Within r²SCAN, Cs₂Rb₂IrO₄ (C2/m) is found to have a density of 5.57 g/cm³, an energy above competing phases of -1 meV/atom and a cohesive energy of 3.71 eV/atom.
Nb₃I₇ (P1̄) was studied in r2SCAN+D4, where its density equals 5.62 g/cm³ and its energy above competing phases equals 47 meV/atom.